Calculated properties

With DD-r2SCANH with spin-orbit coupling, we obtain for LuOI [P4/nmm] a calculated VBM–CBM gap of 5.02 eV. With r2SCAN+rVV10, we obtain for Cs$_5$AuBi$_2$ [No. 140] a volumetric mass density of 5.37 g/cm³, an energy above the convex hull of competing phases of 109 meV/atom and a crystal binding energy relative to isolated atoms of 2.05 eV/atom. In experiments on Gd6WO12 (phase not stated), the formation enthalpy is -6410.3 kJ/mol (298 K). With DFT-r2SCAN, we obtain for Gd$_6$WO$_{12}$ [No. 148] a formation energy from the elements of -3.52 eV/atom. Calculations on RbMgAs [P4/nmm] with DFT-PBE yield a magnetization M of 0.00 μB per atom. With r2SCAN+rVV10, we obtain for Rh$_3$Zn$_5$ [No. 229] a magnetization M of 0.00 μB per atom. Calculations on NaTlPbO2 [P21/m] with r2SCAN+rVV10 yield a formation energy from the elements of -1.20 eV/atom. With LDA (VWN), we obtain for AgVTe2 [R-3m] (on the lattice of AgSbTe2) a magnetization M of 0.53 μB per atom. With linear response in PBEsol, we obtain for LuBe$_5$ [No. 191] an electron-phonon coupling parameter λ$_{el}$-ph of 0.38.